{"compound": "tetragonal Mn7Al2", "space_group": "P4_2/mnm, No. 136", "method": "r²SCAN", "volume of the unit cell [Å³]": 253.8, "number of formula units Z": 2}
{"compound": "In2Ga2P3Sb", "space_group": "Amm2", "method": "PET-OMat-S (machine-learned potential)", "volume of the unit cell [Å³]": 413.1, "number of formula units Z": 2}